Computed values

W$_{2}$TeO$_{9}$ [Cmmm]; DFT-PBE; unit-cell volume: 364.7 Å³; number of formula units Z: 2; volume per atom: 15.19 Å³
Li$_{2}$LaYTe$_{4}$ [P2/m]; r2SCAN+rVV10; unit-cell volume: 239.4 Å³; number of formula units Z: 1
AgCu$_{2}$SiS$_{4}$ [I$\bar{4}$2m]; r2SCAN+D3(BJ); unit-cell volume (Z = 2): 293.6 Å³; volume per atom: 18.35 Å³
LiMn$_{2}$Ir$_{4}$Si$_{2}$ [I4/mmm]; DFT-r2SCAN; unit-cell volume: 267.7 Å³; number of atoms in the cell: 18
claudetite (As$_{2}$O$_{3}$) [P2$_{1}$/c]; DFT-r2SCAN; unit-cell volume (Z = 4): 326.2 Å³
Cd$_{6}$P$_{3}$As [R$\bar{3}$m]; DFT-PBEsol; unit-cell volume (hexagonal axes): 707.4 Å³; number of formula units Z: 3
Hf$_{2}$Si$_{2}$SeS [P4mm]; r2SCANh; unit-cell volume: 103.5 Å³; number of atoms in the cell: 6; volume per atom: 17.25 Å³
PtSi [P6$_{3}$/mmc]; PET-MAD-S 1.6 (machine-learned potential); unit-cell volume: 63.33 Å³; number of formula units Z: 2